Computed values

r2SCAN gives tetragonal Cu3YBa2O6 (evaluated at temperature T = 600 K) a force from third-order IFCs as % of that from second-order IFCs at classical thermal displacements of 28, a percent 4-phonon contribution to τ⁻¹ of heat-carrying phonons of 18 and a 100 × κ_C/(κ_P + κ_C) of 19.

r2SCAN+rVV10 predicts that a cubic GaN(110)/tetragonal InGaP2(112) [zincblende (110)] junction has a work of separation per unit area of 1.49 J/m², a shortest nearest-neighbour distance across the interface of 1.78 angstrom and a potential step due to the interface dipole of -0.40 eV.

HSE06 predicts that BaSnS3 (Pnma) has a ΔH_f of -1.2 eV per atom.

r2SCAN+rVV10 gives Fm-3m SrS(100) on Fm-3m SrSe(100) a work of separation per unit area of 1.10 J/m², a shortest nearest-neighbour distance across the interface of 3.01 angstrom and a potential step due to the interface dipole of -0.371 eV.

r2SCAN gives FePt4 (C2) (remark: metallic, and in good metals electrons carry most of the heat) a K/G of 3.38, a longitudinal wave speed c_L of 4.29 km/s, a transverse sound velocity of 1.98 km/s, a Debye velocity of 2.23 km/s, a Debye temperature θ_D of 269 K and a κ_min of 0.76 W/m-K.

r2SCAN gives NbTi2Hf2N5 (R-3m) an a-axis length of 3.116 angstrom, a unit-cell edge length c of 37.96 angstrom, a mass density of 9.608 g/cm^3 and a mean nearest-neighbour distance of 2.184 angstrom.

r2SCAN+rVV10 gives P4/mmm MnPt(110) on Fm-3m MnSe(100) (remark: this method failed a lab check: work of separation) a work of separation per unit area of 1.76 J/m².

r2SCAN predicts that In2ZnMg9 (P4/mmm) has a real relative permittivity (n² − k²) at 633 nm of -29 and an imaginary relative permittivity (2nk) at 633 nm of 13.

r2SCAN shifted to the HSE06 gap + SOC gives BiLa2Tl3Se6 (C2/m) a calculated onset–gap separation (E_onset − E_gap) of 0.76 eV, an energy at which direct absorption first reaches 10 per micrometre of 1.98 eV, an α_direct at λ = 589 nm of 18 per μm and a maximum theoretical PV efficiency for a 0.5-micrometer-thick absorber (direct absorption only) of 13.3 %.

r2SCAN+rVV10 shifted to the HSE06 gap gives ZnTe (R-3m) a calculated onset–gap separation (E_onset − E_gap) of 0.86 eV, an energy at which direct absorption first reaches 10 per micrometre of 2.89 eV, an α_direct at λ = 589 nm of 0.18 per μm and a maximum theoretical PV efficiency for a 0.5-micrometer-thick absorber (direct absorption only) of 9.4 %.

r2SCAN+U predicts that Bi2V3P6O24 (P1) has a VB effective density of states at 300 K of 1.2e+21 cm⁻³, an E(VB) − E(VB−1) in the spin channel of the valence-band maximum of 0.01 eV and an energy spacing ΔE between the α- and β-spin valence-band tops of 1.11 eV.

HSE06 predicts that the (110) surface of Zn3MgTe4 (I-42m) (terminated by Zn2Te over Te, from the bulk band edges) has a surface ionisation energy of 5.9 eV.

r2SCAN gives NbGaO4 (I4_1md) a ΔH_f of -2.5 eV per atom.

r2SCAN+rVV10 predicts that BiTl2Au (Cmcm) has a net magnetization of 0.0 μ_B/atom.

PBEsol gives neutral titanium on the tantalum site (3-fold site) in Ta3Ti3C4Si2 (P-3m1) (cell size N_atoms = 48) an electronic density of states near the Fermi level (within about 0.4 eV) of 0.326 states/eV per atom.

HSE06 predicts that GaIn3P3As (Cm) ((001) biaxial strain, ε = +1.2%) has a lowest optical phonon frequency at Γ (imaginary shown as negative) of 55.79 1/cm.